rigid-ion Morse (force field) predicts that ZrSi3O8 (P2/m) has a conventional cell volume (12 atoms) of 113.0 Å³.
r2SCAN meta-GGA predicts that ScInTe2 (R-3m) has a volume of the unit cell (hexagonal axes, Z = 3) of 370.1 Å³.
DFT (PBEsol) gives NiAu3 (C2/m) a unit cell volume (Z = 2) of 124.0 Å³ and a volume per atom of 15.50 Å³.
HISS gives RaCaSe2 (R-3m) a conventional cell volume (hexagonal axes) of 389.6 Å³ and a number of atoms in the cell of 12.
PET-OMat-S (machine-learned potential) gives ordered PbZr0.5Ti0.5O3 (Pmm2) a unit cell volume (10 atoms) of 143.4 Å³.
r2SCAN meta-GGA predicts that TiTa2Al2 (P4/mbm) has a volume of the unit cell (10 atoms) of 167.6 Å³.
r2SCAN meta-GGA gives Zr3Ni3Sb4 (I-43d) a cell volume of 752.0 Å³ and a number of formula units Z of 4.
DFT (PBEsol) predicts that Ba2Rh3Pd (R-3m) has a cell volume (hexagonal axes, 18 atoms) of 354.4 Å³.
r²SCAN+rVV10 gives KOs2O6 (I4122) a cell volume V of 508.7 Å³, a number of atoms in the cell of 36 and a volume per atom of 14.13 Å³.
SevenNet-l3i5 (machine-learned potential) predicts that Sr3Hf2SnO9 (P4/mmm) has a cell volume of 211.6 Å³ and a number of atoms in the cell of 15.
DFT (PBEsol) predicts that Cu3AuS2 (R32) has a unit cell volume (hexagonal axes) of 327.6 Å³ and a number of formula units Z of 3.
r²SCAN+rVV10 predicts that RbKZn2P2 (P-3m1) has a conventional cell volume of 148.1 Å³ and a number of formula units Z of 1.
DFT-LDA gives Sr2ZnO3 (Immm) a cell volume V (12 atoms) of 170.7 Å³.
HSE06 hybrid DFT predicts that hexagonal Y2O2S has a volume of the unit cell (Z = 1) of 81.60 Å³.
HSEsol gives Rb3Nb(O2)4 (I-42m) a volume of the unit cell (24 atoms) of 392.2 Å³.
rSCAN gives simple cubic Bi a volume of the conventional unit cell of 34.78 Å³, a number of atoms in the cell of 1 and a volume per atom of 34.78 Å³.
HISS gives La3ZnCd (Cmcm) a volume of the conventional unit cell of 631.7 Å³, a number of formula units Z of 4 and a volume per atom of 31.58 Å³.
PET-OMAD-S (machine-learned potential) gives CaAuAgIn (F-43m) a volume of the unit cell of 328.3 Å³, a number of formula units Z of 4 and a volume per atom of 20.52 Å³.
r²SCAN+D3(BJ) predicts that ordered TaSe0.25S2.75 (Pm) has a conventional cell volume (16 atoms) of 301.9 Å³ and a volume per atom of 18.87 Å³.
rSCAN predicts that GeSiO4 (C2) has a cell volume V of 373.1 Å³, a number of formula units Z of 4 and a volume per atom of 15.54 Å³.
PET-OMat-S (machine-learned potential) gives BiNb2AsS4 (P-3m1) a cell volume V (Z = 1) of 167.0 Å³.
rVV10 gives In3GaTe2SeS (Cm) a unit-cell volume of 518.3 Å³ and a number of formula units Z of 2.
PET-MAD-S 1.6 (machine-learned potential) gives Nb2Au (P4/nmm) a unit cell volume of 107.6 Å³ and a number of formula units Z of 2.
r²SCAN+U predicts that Sr2FeUO6 (P21/c) has a volume of the unit cell of 281.0 Å³ and a number of formula units Z of 2.